Calculated properties

m-hafnium dioxide, In-on-Hf substitution adjacent to a S-on-O substitution (In_Hf–S_O) by r²SCAN (remark: a level of In_Hf–S_O may be missing) => binding energy (positive if they attract) (In_Hf(-1) + S_O(+4) → In_Hf–S_O(+3)) 1.63 eV, binding energy (positive if they attract) (In_Hf(-1) + S_O(+2) → In_Hf–S_O(+1)) 0.95 eV, binding energy (positive if they attract) (In_Hf(-1) + S_O(0) → In_Hf–S_O(-1)) 0.64 eV
wurtzite aluminum nitride (P63mc, #186), C-on-N substitution adjacent to a Zr-on-Al substitution (C_N–Zr_Al) by PBE0 (remark: C_N–Zr_Al(+4) may not be converged) => binding energy (positive if they attract) (C_N(+3) + Zr_Al(+1) → C_N–Zr_Al(+4)) -0.59 eV
α-Al2O3 (R-3c), N on O's site next to Si on Al's site by PBE0 (remark: N_O–Si_Al(+4) may not be converged) => binding energy (positive if they attract) (N_O(+3) + Si_Al(+1) → N_O–Si_Al(+4)) -1.03 eV
beta-silicon nitride, C-on-Si substitution adjacent to a vacancy on the N sublattice (C_Si–V_N) by HSE (remark: C_Si–v_N(-3) can rearrange into a lower defect; C_Si–v_N can rearrange into a lower defect) => binding energy (positive if they attract) (C_Si(-2) + v_N(-1) → C_Si–v_N(-3)) 1.64 eV
bixbyite yttrium(III) oxide, H in an interstitial position adjacent to H in an interstitial position (H_i–H_i) by r²SCAN => binding energy (positive if they attract) (H_i(+1) + H_i(+1) → H_i–H_i(+2)) -0.24 eV, binding energy (positive if they attract) (H_i(-1) + H_i(+1) → H_i–H_i(0)) 0.48 eV, binding energy (positive if they attract) (H_i(-1) + H_i(-1) → H_i–H_i(-2)) -0.32 eV
wurtzite zinc(II) oxide, Li-on-Zn substitution adjacent to a S-on-O substitution (Li_Zn–S_O) by HSE (remark: Li_Zn–S_O(+3) has rearranged away from the named sites; Li_Zn–S_O(+3) may not be converged; a level of Li_Zn(0) may be missing; Li_Zn probably holds its hole too weakly here; the host may rearrange around S_O(+2)) => binding energy (positive if they attract) (Li_Zn(0) + S_O(+2) + h⁺ → Li_Zn–S_O(+3)) 2.80 eV
wurtzite GaN (P63mc), Mg on Ga's site next to a vacancy of Ga by r²SCAN (remark: Mg_Ga–v_Ga can rearrange into a lower defect) => binding energy (positive if they attract) (Mg_Ga(-1) + v_Ga(0) → Mg_Ga–v_Ga(-1)) -0.01 eV, binding energy (positive if they attract) (Mg_Ga(-1) + v_Ga(-1) → Mg_Ga–v_Ga(-2)) -0.27 eV, binding energy (positive if they attract) (Mg_Ga(-1) + v_Ga(-2) → Mg_Ga–v_Ga(-3)) -0.61 eV
4H-silicon carbide, S-on-C substitution adjacent to a vacancy on the C sublattice (S_C–V_C) by HSE => binding energy (positive if they attract) (Fermi level at mid-gap) 0.77 eV, binding energy (positive if they attract) (Fermi level at the conduction band's bottom) 2.30 eV, binding energy (positive if they attract) (between neutral defects) 3.13 eV
A-lanthanum(III) oxide, N-on-O substitution adjacent to H in an interstitial position (N_O–H_i) by HSE (remark: the host may rearrange around N_O–H_i(+6); N_O–H_i(+6) may not be converged; the host may rearrange around N_O(+5); N_O(+5) may not be converged) => binding energy (positive if they attract) (N_O(+5) + H_i(+1) → N_O–H_i(+6)) -0.45 eV
rutile GeO2 (P42/mnm), vacancy of O next to a vacancy of O by r²SCAN (remark: v_O–v_O(+4) may not be converged) => binding energy (positive if they attract) (v_O(+2) + v_O(+2) → v_O–v_O(+4)) -0.65 eV
rhombohedral perovskite lanthanum aluminum oxide, N-on-O substitution adjacent to a Sr-on-La substitution (N_O–Sr_La) by PBE0 (remark: the host may rearrange around N_O–Sr_La(+1); the host may rearrange around N_O(+2)) => binding energy (positive if they attract) (N_O(+2) + Sr_La(-1) → N_O–Sr_La(+1)) 0.45 eV
hafnon (hafnium orthosilicate), Si on the Hf site adjacent to Si on the Hf site (Si_Hf–Si_Hf) by r²SCAN => binding energy (positive if they attract) (Si_Hf(+1) + Si_Hf(+1) → Si_Hf–Si_Hf(+2)) 1.08 eV, binding energy (positive if they attract) (Si_Hf(0) + Si_Hf(+1) → Si_Hf–Si_Hf(+1)) 1.09 eV, binding energy (positive if they attract) (Si_Hf(0) + Si_Hf(0) → Si_Hf–Si_Hf(0)) 0.92 eV, binding energy (positive if they attract) (Si_Hf(-1) + Si_Hf(-1) → Si_Hf–Si_Hf(-2)) 3.01 eV